At the HSE06 level, triclinic MgV₃(SO₄)₆ in P1 shows a calculated band gap of 1.9 eV.